Simulation summary

| Compound | Symmetry | Functional | Net magnetic moment [μB/formula unit] |
|---|---|---|---|
| Al1 Cu1 Li1 | P-3m1 | r²SCAN | 0.00 |